DFT results

formula & space group & case & functional & redness a* & yellowness b* & chroma C* & share of sunlight that a flat surface absorbs [%] & transmittance of daylight through a film 10 nm thick [%] & width of the hyperbolic range of photon energy [eV] \\
\hline
Be$_{12}$SiB$_{6}$ & Pmm2 & wavelength: 633, thickness: 10 & PBEsol & 24 & -23 & 33 & 48 & 82 & 0.00 \\